a learned potential, harmonic, at constant volume, without any electrons' part, on a structure that the potential relaxed and DFT didn't run on TiCu5 (P-62m), element: Ti finished: harmonic heat capacity at 298 K by a learned potential = 140.4 J/(mol K)